Simulation summary

Formula; Symmetry; Functional; Remark; Density of states within about 0.2 eV of the Fermi level [states/eV per atom]
Hf3FeIr2; P4/mmm; DFT-r2SCAN; doubtful; 0.539